DFT results

Li3AsS3Te (R3m) | MACE-MPA-0 (machine-learned potential) | elastic stiffness c44: 7.42 GPa | isotropic Poisson ratio (VRH): 0.260 | longitudinal sound speed in the polycrystalline material: 3.114 km/s | transverse acoustic velocity vT in polycrystalline form: 1.774 km/s | θD from elastic constants: 187.9 K
GaRh3 (P63/mmc, hexagonal) | PET-MAD-S 1.6 (machine-learned potential) | elastic stiffness c44: 25.07 GPa | isotropic Poisson ratio (VRH): 0.394 | longitudinal sound speed in the polycrystalline material: 5.043 km/s | transverse acoustic velocity vT in polycrystalline form: 2.111 km/s | θD from elastic constants: 296.6 K
chalcopyrite LiInTe2 (I-42d) | PET-OMAD-S+D3(BJ) (machine-learned potential) | elastic stiffness c44: 13.81 GPa | isotropic Poisson ratio (VRH): 0.345 | longitudinal sound speed in the polycrystalline material: 2.878 km/s | transverse acoustic velocity vT in polycrystalline form: 1.398 km/s | θD from elastic constants: 149.3 K
BaCFO3Rb (P-6m2, hexagonal) | vdW-DF3-opt2 (remark: doubtful: the cell is unstable against strain in DFT) | elastic stiffness c44: 10.56 GPa | isotropic Poisson ratio (VRH): 0.348 | longitudinal sound speed in the polycrystalline material: 3.998 km/s | transverse acoustic velocity vT in polycrystalline form: 1.931 km/s | θD from elastic constants: 242.4 K